KAuTe in P63/mmc / DFT (r2SCAN) / conventional cell volume (Z = 2) 187.9 Å³
PtRh in R-3m / N12 / unit cell volume (hexagonal axes, 6 atoms) 86.49 Å³ / volume per atom 14.41 Å³
PbSn3Te2Se2 in Cmmm / SG4 / unit-cell volume 464.7 Å³ / number of formula units Z 2 / volume per atom 29.04 Å³
CdZn₃STe₃ in Amm2 / hybrid DFT (HSE06) / volume of the conventional unit cell (16 atoms) 448.1 Å³
Ca₂Ni₃ in P-3m1 / OFR2 / volume of the conventional unit cell (Z = 1) 108.4 Å³
Rb₂NbO₃F in I4mm / DFT (r2SCAN) / cell volume V 232.0 Å³ / number of formula units Z 2
GeSe2 in Pbcn / DFT (PBEsol) / volume of the unit cell 272.6 Å³ / number of formula units Z 4
Au₂AgSn in P-6m2 / rSCAN / cell volume V 87.58 Å³ / number of formula units Z 1